LAK predicts that xenotime YbPO4 has a cell volume V of 283.0 Å³, a number of formula units Z of 4 and a volume per atom of 11.79 Å³. r2SCAN+SOC predicts that Sr2Pd2Au2SiGe3 (space group C2) has a cell volume V of 403.3 Å³ and a number of formula units Z of 2. PET-OMat-S (machine-learned potential) predicts that FeB4 (space group Pnnm) has a cell volume V of 71.60 Å³ and a number of formula units Z of 2. GGA-PBEsol predicts that SnPb (space group Pmna, orthorhombic) has a cell volume V (8 atoms) of 304.2 Å³. r²SCAN gives Rh8Mg3La (space group R3m, rhombohedral) a cell volume V (hexagonal axes, 36 atoms) of 602.3 Å³. r²SCAN gives ZnRh2Ba (space group R-3m, rhombohedral) a cell volume V (hexagonal axes) of 688.3 Å³ and a number of formula units Z of 9. r2SCAN+D3(BJ) gives Sc6P3TeSe2 (space group C2/m, monoclinic) a cell volume V (24 atoms) of 480.3 Å³. GGA-PBEsol gives zinc blende InN a cell volume V (Z = 4) of 124.0 Å³. PBE+D3(BJ) gives AlB2P3 (space group P-6m2) a cell volume V (Z = 2) of 184.4 Å³ and a volume per atom of 15.37 Å³. GGA-PBEsol predicts that B2 FeCo has a cell volume V of 22.21 Å³ and a number of formula units Z of 1. r²SCAN predicts that CdPb3Se4 (space group R-3m, rhombohedral) has a cell volume V (hexagonal axes, Z = 3) of 665.3 Å³. GGA-PBEsol gives Na3ClF2 (space group P-3m1, trigonal) a cell volume V (Z = 1) of 92.04 Å³ and a volume per atom of 15.34 Å³. PET-OMat-S (machine-learned potential) gives Mn3Sn (space group Pm-3n) (remark: not the ground state) a cell volume V (Z = 2) of 119.8 Å³. r²SCAN predicts that Zn3PbSe4 (space group R3m, rhombohedral) has a cell volume V (hexagonal axes, Z = 3) of 624.9 Å³. r²SCAN gives TiTc2Si6 (space group Fmmm) a cell volume V (36 atoms) of 470.9 Å³ and a volume per atom of 13.08 Å³. SevenNet-l3i5+D3(BJ) (machine-learned potential) predicts that In2O3 (space group Pnma, orthorhombic) has a cell volume V of 244.3 Å³ and a number of formula units Z of 4.